DFT results

marcasite-type RuTe2 (Pnnm), I on Te's site by r2SCAN with HSE06 band edges -> number of unpaired electrons (q = +1) 0.00, number of unpaired electrons (q = 0) 1, number of unpaired electrons (q = -1) 0.00
BaZn2(PO4)2 (P2_1/c, #14) by r2SCAN -> vibrational frequency with the highest IR intensity 1001 1/cm, integrated intensity of the strongest infrared absorption band 1434 km/mol, total intensity of the IR-active modes 7707 km/mol, maximum polar-mode LO frequency ω_LO 1151 1/cm
Rh5Cu2SiB2 (P4/mbm) by r2SCAN -> plasma energy 3.98 eV, rms electron group velocity at E_F 4.29 ×10⁵ m/s, resistivity–mean free path product (ρλ) 14.3 ×10⁻¹⁶ Ω m², ħω_p,min 2.63 eV, Drude plasma energy (maximum over directions) 5.81 eV, resistivity–mean free path product along the best axis 7.04 ×10⁻¹⁶ Ω m²
BeSiP2 (I-42d) by r2SCAN -> n_o 2.940, refractive index for polarisation parallel to the c-axis 2.958
LuNiSi3 (lutetium nickel silicide) (Cmmm, #65) by r2SCAN+D4 -> formation energy from the elements -0.69 eV/atom
ReGaSi (P4/nmm) by r2SCAN -> slope of ω(P) for the highest-energy phonon 2.4 cm-1/GPa, Grueneisen coefficient of the highest-lying vibrational mode 1.18, lowest mode gamma of vibrations at 50 cm-1 or higher 1.07, bulk modulus 221 GPa
intermetallic MgCu3Zn9 (P-1, #2), neutral vacancy on the Cu sublattice (V_Cu) (next to 10 Zn), 26-atom supercell, referenced to the pure elements by r2SCAN -> ΔE_f 0.53 eV
potassium zinc fluoride (100) (Pm-3m) on a barium magnesium niobate (01-11) (P-3m1) substrate by r2SCAN+rVV10 -> work of separation W_sep 2.20 J/m2, d_min (film–substrate) 1.90 Å, interface dipole potential 2.01 eV
SiAs2Se4 (P42/m) by r2SCAN+rVV10 -> shear modulus G 7 GPa, modulus of elasticity in tension 18 GPa
RbMgAs (rubidium magnesium arsenide) (P4/nmm, #129) by BLYP -> electron band mass 0.12 mₑ
In4As3Bi (P-43m, #215) by r2SCAN -> bulk modulus B_0 51 GPa
intermetallic RhZn2In (I-4m2, #119) by r2SCAN -> average QTAIM charge of Rh -0.75 e, average QTAIM charge of Zn 0.21 e, average QTAIM charge of In 0.34 e
Y3Sb2Te (I4/mmm) by r2SCAN -> net magnetic moment μ 0.00 μB per atom
TiSnS2 (P63/mmc) by r2SCAN -> bulk resistivity times mean free path along the axis where the product is largest 68.0 ×10⁻¹⁶ Ω m², transport spin polarization P_t -8 %
Ca6InGa (I4/mmm) by r2SCAN -> formation energy from the elements -0.27 eV/atom
cinnabar (HgS) (P3_221, #154) by optPBE-vdW -> reciprocal of the direction-averaged inverse hole effective mass 1.448 mₑ
melt-quenched amorphous 36.6Al2O3·47.3ZrO2·16La2O3 by r2SCAN+rVV10 (remark: a learned potential made the glass) -> c_v (harmonic, 100 K) 0.186 J/(g K), c_v (harmonic, 150 K) 0.292 J/(g K), c_v (harmonic, 200 K) 0.378 J/(g K), c_v (harmonic, 250 K) 0.444 J/(g K), c_v (harmonic, 300 K) 0.493 J/(g K), c_v (harmonic, 400 K) 0.559 J/(g K)
intermetallic Fe8Co2Ga (C2/m, #12) by r2SCAN -> bulk modulus B_0 179 GPa
CsNa4Br5 (cesium sodium bromide) (C2/m, #12) by r2SCAN+rVV10 shifted to the HSE06 gap -> lowest photon energy with direct absorption coefficient α_dir ≥ 1 μm⁻¹ 5.25 eV, calculated onset energy in excess of the band gap E_g 0.04 eV, lowest photon energy with direct absorption coefficient α_dir ≥ 10 μm⁻¹ 6.35 eV, direct-transition absorption coefficient α(589 nm) 0.00 per μm, photovoltaic efficiency limit of a 0.5 μm film from direct optical transitions 0.0 %
Sn6PTe3S2 (C2/m) by r2SCAN+rVV10 -> C46 16.2 GPa
Y3GaSe6 (Cmc21) by r2SCAN+rVV10 -> gallium electric field gradient (V_zz) 2.67 ×10²¹ V/m², (V_xx − V_yy)/V_zz at the Ga site 0.79, absolute value of the nuclear quadrupole coupling constant of gallium 11.1 MHz, position of the highest-frequency peak in the gallium NQR spectrum 6.07 MHz
Pt3Bi2Se2 (platinum bismuth selenide) (I2_13, #199) by r2SCAN -> n(Pt 5d) per atom summed over filled states 8.9, occupied Pt 5d band centre relative to E_F -3.29 eV, n(Bi 6s) per atom summed over filled states 1.9, occupied Bi 6s band centre relative to E_F -11.21 eV, n(Bi 6p) per atom summed over filled states 2.8, occupied Bi 6p band centre relative to E_F -3.72 eV
Sr2YCu2NbO8 (P4/mmm, #123) by r2SCAN -> bulk modulus B_0 150 GPa
PrMnGeO5 (P-1, #2) by r2SCAN+U -> square root of the a-axis mean-square displacement of Ge at 298 K 0.066 Å, RMS atomic displacement (Ge, b axis, 298 K) 0.062 Å, square root of the c-axis mean-square displacement (MSD) of Ge at 298 K 0.061 Å, square root of the a-axis mean-square displacement of O at 298 K 0.084 Å, RMS atomic displacement (O, b axis, 298 K) 0.082 Å, square root of the c-axis mean-square displacement (MSD) of O at 298 K 0.081 Å
Mn2FeF8 (manganese iron fluoride) (I-42m, #121) by r2SCAN+U -> CIE L* 31, CIELAB a* -8, CIELAB b* -17, C* value in CIELAB color space 19
PdPt2AuO6 (palladium platinum gold oxide) (Cmmm, #65) by r2SCAN -> net magnetic moment μ 0.00 μB per atom
CaSnO3 (calcium tin oxide) (Cmcm, #63), T/K = 300 by r2SCAN -> cutoff frequency for 50% of the phonon heat transport 101 1/cm, cutoff frequency for 90% of the phonon heat transport 262 1/cm
La3PaS7 (Cmcm) by r2SCAN+rVV10 -> mean atomic volume 27.2 A^3/atom
BaZn2V2O8 (barium zinc vanadium oxide) (P-3, #147), (0001) face, top layer O, then Zn, from the bulk band edges by r2SCAN -> surface electron affinity χ 4.92 eV
Ba2MnO3 (barium manganese oxide) (C2/c, #15), neutral vacancy on the O sublattice (V_O), 4e site (0, 0.39, 0.25), under O-rich conditions by r2SCAN+U -> total moment difference (final − initial) 0.0 Bohr magnetons
cubic perovskite BaPbO3 by r2SCAN -> plasma energy 1.38 eV, rms electron group velocity at E_F 3.11 ×10⁵ m/s, resistivity–mean free path product (ρλ) 117 ×10⁻¹⁶ Ω m²
Tb2SiCl2 (P-3m1, #164), B substituting for Si (B_Si), optimal growth conditions for forming the defect by r2SCAN+rVV10 with HSE06 band edges -> E_f(q = 0, E_F = E_VBM) 1.26 eV, E_f(q = -1, E_F = E_VBM) 1.29 eV